Calculated properties

Crystal	Symmetry	Method	Result
tetragonal Zn2Ir5SiB2	P4/mbm	r²SCAN	electron occupation of the 2p subshell per boron atom 2.6; B 2p-band center vs. EF (occupied states) -5.94 eV
triclinic C18H15Cl6NO5	P1	r²SCAN+rVV10	electron occupation of the 2p subshell per nitrogen atom 3.7; band center ε_2p − E_VBM of occupied N states -5.58 eV; electron occupation of the 3p subshell per chlorine atom 5.0; band center ε_3p − E_VBM of occupied Cl states -3.71 eV